{"formula": "TiMnRuGa", "sg": "F-43m, cubic", "xc": "r2SCAN+rVV10", "conventional cell volume (16 atoms) [Å³]": 221.4}
{"formula": "MgCaS2", "sg": "R-3m, rhombohedral", "xc": "PET-OMat-S (machine-learned potential)", "conventional cell volume (hexagonal axes, Z = 3) [Å³]": 245.7, "volume per atom [Å³]": 20.48}
{"formula": "HgSn3", "sg": "P63/mmc", "xc": "PET-OMAD-S (machine-learned potential)", "conventional cell volume [Å³]": 204.3, "number of atoms in the cell": 8}
{"formula": "SnSi4C2Ge3", "sg": "Cm, monoclinic", "xc": "PET-OMAD-S (machine-learned potential)", "conventional cell volume (20 atoms) [Å³]": 346.7, "volume per atom [Å³]": 17.34}
{"formula": "Mg2C", "sg": "Fm-3m", "xc": "r2SCAN+D4", "conventional cell volume (Z = 4) [Å³]": 158.4}
{"formula": "CaZnP", "sg": "C2/m, monoclinic", "xc": "DFT-PBEsol", "conventional cell volume [Å³]": 246.4, "number of atoms in the cell": 12}
{"formula": "LaHf2Zn3In6", "sg": "C2/m, monoclinic", "xc": "DFT-PBEsol", "conventional cell volume [Å³]": 499.3, "number of formula units Z": 2}
{"formula": "Rb2PbSb2", "sg": "Ibam, orthorhombic", "xc": "DFT-PBEsol", "conventional cell volume (Z = 4) [Å³]": 874.2, "volume per atom [Å³]": 43.71}
{"formula": "KCoFeF7", "sg": "Imma", "xc": "r2SCAN+U", "conventional cell volume [Å³]": 611.6, "number of formula units Z": 4}
{"formula": "GaInO3", "sg": "Cm, monoclinic", "xc": "DFT-PBEsol", "conventional cell volume (20 atoms) [Å³]": 239.7}
{"formula": "Co21Al2B6", "sg": "Fm-3m, cubic", "xc": "DFT (r2SCAN)", "conventional cell volume [Å³]": 1121, "number of atoms in the cell": 116}
{"formula": "anti-Ruddlesden-Popper Ca4Sb2O", "xc": "r2SCAN+rVV10", "conventional cell volume (Z = 2) [Å³]": 353.2}
{"formula": "CsErZnSe3", "sg": "Cmcm, orthorhombic", "xc": "DFT (r2SCAN)", "conventional cell volume [Å³]": 720.5, "number of formula units Z": 4}
{"formula": "Pb2BI7", "sg": "P1", "xc": "r2SCAN+rVV10", "conventional cell volume [Å³]": 467.7, "number of formula units Z": 1, "volume per atom [Å³]": 46.77}
{"formula": "Zr5CN4", "sg": "R-3m, rhombohedral", "xc": "DFT (r2SCAN)", "conventional cell volume (hexagonal axes, Z = 3) [Å³]": 368.1, "volume per atom [Å³]": 12.27}
{"formula": "LaRu2Si2N", "sg": "I4/mmm", "xc": "SevenNet-l3i5 (machine-learned potential)", "conventional cell volume [Å³]": 199.3, "number of formula units Z": 2, "volume per atom [Å³]": 16.61}